crystal & symmetry & theory & bulk modulus [GPa] \\
\hline
strontium metatantalate (SrTa2O6) & P-31m, #162 & r2SCAN meta-GGA & 105 \\
Ca-Cu-Zn-Ga compound Ca2CuZn3Ga4 & P-4m2, #115 & r2SCAN meta-GGA & 67 \\
Sc5SbSe5 & C2/m & r²SCAN+rVV10 & 71 \\
B2Al4P3As3 & P3m1, #156 & DFT (PBEsol) & 89 \\
V5Si2B & I4/mcm, #140 & r2SCAN meta-GGA & 217 \\
Sr2Ca3LaTe6 (strontium calcium lanthanum telluride) & C2/m, #12 & r²SCAN+rVV10 & 43 \\
NaLiV2O6 & C2/c & r2SCAN meta-GGA & 44 \\
CrFeAs4 (chromium iron arsenide) & P2/m, #10 & r2SCAN meta-GGA & 107 \\